First-principles data

[DFT (PBEsol)] B8FeNi (space group C2/m, #12): conventional cell volume = 149.0 Å³, number of formula units Z = 2
[PET-OMAD-S (machine-learned potential)] AlIn5P4Sb2 (space group Pm, #6): unit cell volume (12 atoms) = 328.2 Å³
[GFN1-xTB (tight binding)] hcp iridium: unit cell volume (2 atoms) = 30.82 Å³
[DFT (r2SCAN)] LaFeSi (space group P4/nmm): volume of the conventional unit cell = 120.6 Å³, number of formula units Z = 2
[DFT (r2SCAN)] Ni4Pt (space group Imma): conventional cell volume = 233.4 Å³, number of formula units Z = 4
[hybrid DFT (HSE06)] Al10O19Si2 (space group Cmc21, #36): unit cell volume (Z = 4) = 1334 Å³, volume per atom = 10.76 Å³
[DFT (r2SCAN)] AsMnNi2 (space group P4/mmm, #123): cell volume V = 48.81 Å³, number of atoms in the cell = 4
[PET-MAD-S 1.6 (machine-learned potential)] HfN3TiW (space group P3m1, #156) (remark: doubtful: it relaxed to a cell whose proportions differ from the given one's by over 8%): cell volume V = 63.02 Å³, number of atoms in the cell = 6
[DFT (r2SCAN)] BaCuF5 (space group Imma): volume of the unit cell = 426.4 Å³, number of atoms in the cell = 28, volume per atom = 15.23 Å³
[DFT-LDA] Pb2TiZr (space group Pmma, #51): cell volume V = 170.8 Å³, number of formula units Z = 2
[DFT (r2SCAN)] Pt2ScY (space group Pmn21, #31): cell volume V (8 atoms) = 162.2 Å³
[DFT (r2SCAN)] AgCa2Zn3 (space group Cm, #8): unit cell volume = 254.3 Å³, number of formula units Z = 2
[DFT (r2SCAN)] Cu3LaY (space group Cmcm, #63): conventional cell volume (20 atoms) = 421.2 Å³
[PET-MAD-S 1.6 (machine-learned potential)] B3Al5As3P5 (space group R3m): conventional cell volume (hexagonal axes, Z = 3) = 861.9 Å³
[r²SCAN+D3] MgBr2·2H2O (space group C2/m, #12): volume of the unit cell (18 atoms) = 252.5 Å³
[DFT (r2SCAN)] orthorhombic Cr2Mo3O12 (space group Pbcn): unit-cell volume = 1087 Å³, number of formula units Z = 4, volume per atom = 15.98 Å³